Calculated properties

r²SCAN+D3(BJ) predicts that Sn₂SSe₃ (space group Cm) has a unit cell volume of 612.2 Å³ and a number of atoms in the cell of 24.
r2SCAN predicts that Mg₆RhGe₂H₆ (space group P-3m1) has a unit cell volume (Z = 1) of 200.7 Å³.
r²SCAN+rVV10 predicts that ScAlC (space group Cmcm) has a unit cell volume of 169.3 Å³, a number of formula units Z of 4 and a volume per atom of 14.11 Å³.
r2SCAN gives BaAu₂In (space group Pnma) a unit cell volume (Z = 4) of 430.1 Å³.
r2SCAN predicts that Ra2YPaO6 (space group C2/m) has a unit cell volume (Z = 2) of 346.2 Å³.
PET-OMat-S (machine-learned potential) gives 9R-ZnS (space group R3m) a unit cell volume (hexagonal axes) of 363.9 Å³ and a number of formula units Z of 9.
LDA predicts that cesium tetrabromomanganate (space group I4/mmm) (remark: not the ground state) has a unit cell volume of 463.5 Å³ and a number of atoms in the cell of 14.
PET-OMat-S (machine-learned potential) predicts that Sr₂GaGeN (space group P2₁/m) has a unit cell volume of 239.2 Å³, a number of atoms in the cell of 10 and a volume per atom of 23.92 Å³.
HSE06 predicts that K2MgSiO4 (space group Pca21) has a unit cell volume of 940.8 Å³, a number of atoms in the cell of 64 and a volume per atom of 14.70 Å³.
LDA gives GeSn₄C (space group Imm2) a unit cell volume of 301.4 Å³, a number of formula units Z of 2 and a volume per atom of 25.11 Å³.
r2SCAN gives Ag₃Sn (space group I4/mmm) a unit cell volume (Z = 2) of 151.0 Å³.
PBE predicts that Er₂Ni₂Tl (space group P4/mbm) has a unit cell volume (10 atoms) of 197.2 Å³.